| compound | symmetry | theory | result |
|---|---|---|---|
| orthorhombic CsY4Ge5 | Cmcm | PBEsol | volume of the unit cell (Z = 4) 1079 Å³ |
| triclinic Cr8Se13 | P-1 | r²SCAN | cell volume V (42 atoms) 862.3 Å³ |
| Al3PAs2 | P3m1 | PBEsol | cell volume 132.4 Å³; number of atoms in the cell 6; volume per atom 22.07 Å³ |
| trigonal NbWTiO9 | P3m1 | PET-OMat-S (machine-learned potential) | unit cell volume (12 atoms) 179.8 Å³; volume per atom 14.99 Å³ |
| IrPtGeSi | Pmc21 | r²SCAN | conventional cell volume 122.7 Å³; number of atoms in the cell 8; volume per atom 15.34 Å³ |
| rhombohedral AsGa3N4 | R3m | HSE06 | unit cell volume (hexagonal axes, 24 atoms) 298.4 Å³ |
| monoclinic Na2TlAg3Br6 | C2/m | r²SCAN+rVV10 | cell volume V 630.2 Å³; number of atoms in the cell 24 |
| triclinic C3H6N8 | P-1 | HSE06+D3(BJ) | volume of the unit cell 291.8 Å³; number of atoms in the cell 34 |
| orthorhombic LaBiIn2O6 | Pmn21 | r²SCAN | cell volume V 278.9 Å³; number of atoms in the cell 20 |
| tetragonal ordered CdTe0.5Se0.5 | P-4m2 | PBE | volume of the conventional unit cell 131.7 Å³; number of atoms in the cell 4; volume per atom 32.94 Å³ |
| Hf3Pb2C2 | P-6m2 | r²SCAN | volume of the conventional unit cell (14 atoms) 256.5 Å³; volume per atom 18.32 Å³ |
| cubic AgAl | P213 | PBEsol | unit cell volume 130.9 Å³; number of atoms in the cell 8 |
| tetragonal Mg4Ta2Ni3Pd3 | P4/mmm | HSE06 | unit cell volume (12 atoms) 178.1 Å³ |
| orthorhombic SrSn2Se5 | Cmcm | r²SCAN+rVV10 | volume of the unit cell (Z = 4) 840.6 Å³ |
| tetragonal Ba2ZrSe2S2 | I4/mmm | r²SCAN+rVV10 | unit cell volume 405.0 Å³; number of atoms in the cell 14 |
| orthorhombic CsPS3 | Immm | MS2 | unit cell volume 643.8 Å³; number of atoms in the cell 20; volume per atom 32.19 Å³ |
| monoclinic Ca5CdO6 | Cm | PET-OMAD-S (machine-learned potential) | conventional cell volume (Z = 2) 381.3 Å³; volume per atom 15.89 Å³ |
| trigonal ZrNb3Al2C2 | P3m1 | PBEsol | unit cell volume 119.2 Å³; number of atoms in the cell 8 |
| K2Ba2W3O12 | P1 | LDA | cell volume 358.9 Å³; number of formula units Z 1 |
| monoclinic Sr4CoNi3Ga8 | Cm | HSE06 | unit cell volume (Z = 2) 645.0 Å³; volume per atom 20.16 Å³ |
| hexagonal CsBaCO3F | P-6m2 | r²SCAN | conventional cell volume 138.5 Å³; number of atoms in the cell 7; volume per atom 19.79 Å³ |
| orthorhombic Mn3Fe5 | Pmm2 | r²SCAN | conventional cell volume 98.72 Å³; number of atoms in the cell 8 |
| triclinic PbGeBr2Cl2 | P1 | rev-vdW-DF2 | volume of the unit cell 186.1 Å³; number of formula units Z 1 |
| rhombohedral TaC | R-3m | MACE-MPA-0 (machine-learned potential) | unit cell volume (hexagonal axes, Z = 6) 164.6 Å³ |
| orthorhombic K2MnTe2 | Ibam | r²SCAN+rVV10 | unit cell volume (Z = 4) 709.0 Å³ |
| IrAu2Zn5 | Fmmm | PET-OMAD-S (machine-learned potential) | volume of the unit cell (Z = 4) 459.7 Å³ |
| rhombohedral H2ZrTeO6 | R-3 | MACE-MPA-0 (machine-learned potential) | cell volume (hexagonal axes) 288.8 Å³; number of atoms in the cell 30 |
| Y12Al3O5 | Ia-3d | r²SCAN | volume of the unit cell 3634 Å³; number of atoms in the cell 160 |
| orthorhombic BaSnSeTe | Pmm2 | OFR2 | unit cell volume (4 atoms) 144.0 Å³ |
| BaHfSe2S | P4/mmm | r²SCAN+rVV10 | cell volume (5 atoms) 134.8 Å³; volume per atom 26.95 Å³ |
| Mo3Sb7 | Im-3m | r²SCANh | cell volume (Z = 4) 879.6 Å³ |
| rhombohedral NaCuBr2 | R-3m | r²SCAN | volume of the conventional unit cell (hexagonal axes, 12 atoms) 267.5 Å³; volume per atom 22.29 Å³ |